Computed values

hexagonal V$_4$GaGeC$_2$ in P$\bar{6}$m2 was studied in DFT (r2SCAN), where its calculated bandgap equals 0.00 eV.
orthorhombic InGaAlSb$_3$ in Imm2 was studied in r2SCAN+rVV10, where its b-axis hole mass m$_h$,b equals 0.24 m₀, its hole effective mass along the c axis equals 0.35 m₀ and its a-axis hole effective mass equals 0.35 m₀.
orthorhombic Y$_3$As$_2$S in Immm was studied in DFT (r2SCAN), where its unscreened intraband plasma energy equals 4.33 eV, its minimum Drude plasma frequency over polarization directions equals 4.24 eV, its ħω of the lowest plasmon equals 1.42 eV, its width of the transparency window above the plasmon equals 0.35 eV, its solar absorptance of an opaque sample equals 58 % and its visible light transmission (VLT) through a 10 nm film equals 60 %.
orthorhombic La$_3$FeO$_6$ in Cmc2$_1$ (at 300 K) was studied in r2SCAN+U, where its frequency ω at which the normalized cumulative κ$_L$ reaches 50% equals 45 cm⁻¹ and its frequency ω at which the normalized cumulative κ$_L$ reaches 90% equals 137 cm⁻¹.
Within r2SCAN+rVV10 with HSE06 band edges, Fm-3m K2SiF6(110) on Pnma MoO3(100) is found to have a valence band offset ΔE$_v$ (positive if lower in MoO$_3$) of -0.717 eV and a conduction band offset ΔE$_c$ (positive if lower in MoO$_3$) of 6.28 eV.
An excess electron self-trapped as a small polaron in triclinic Te$_3$SeO$_8$ in P$\bar{1}$ was studied in r2SCAN+rVV10, where its self-trapping energy equals 0.54 eV, its E$_c$ − E$_t$ equals 2.34 eV, its distortion energy E$_{dist}$ equals 1.80 eV and its activation energy for hopping equals 0.45 eV.
Within DFT (r2SCAN), orthorhombic SrCaRu$_2$O$_6$ in Pmc2$_1$ is found to have an elastic constant C$_{44}$ of 106 GPa, an elastic constant C$_{55}$ of 83.9 GPa and an elastic constant C$_{66}$ of 71.5 GPa.
Within DFT (r2SCAN), orthorhombic MgIrIn$_4$ in Pmma is found to have an interband imaginary permittivity ε″ at 3 eV of 18 and an interband imaginary permittivity ε″ at 5 eV of 5.9.
monoclinic YAu$_{11}$In in C2/m was studied in DFT (r2SCAN), where its interband imaginary permittivity ε″ at 0.5 eV equals 107, its interband imaginary permittivity ε″ at 0.75 eV equals 71, its interband imaginary permittivity ε″ at 1 eV equals 51, its interband imaginary permittivity ε″ at 1.25 eV equals 34, its interband imaginary permittivity ε″ at 1.5 eV equals 24 and its interband imaginary permittivity ε″ at 2 eV equals 12.
TaRuW2Mo2 in I4/mmm was studied in PET-OMat-S (machine-learned potential), where its lowest optical phonon frequency at Γ (imaginary shown as negative) equals 78.54 cm⁻¹.
FeRh4Cu in P4/mmm was studied in DFT (r2SCAN), where its ΔE$_f$ equals 0.01 eV per atom.
tetragonal BaLa$_5$Zn$_4$ in P4/mmm was studied in DFT (r2SCAN), where its plasma energy ħω_p equals 2.86 eV, its square root of the mean-square Fermi velocity equals 3.24 ×10⁵ m/s, its λ × ρ$_0$ equals 22.8 ×10⁻¹⁶ Ω m², its minimum plasma frequency equals 1.48 eV, its highest plasma frequency ω$_p$ in any direction equals 3.35 eV and its best-axis ρλ equals 17.6 ×10⁻¹⁶ Ω m².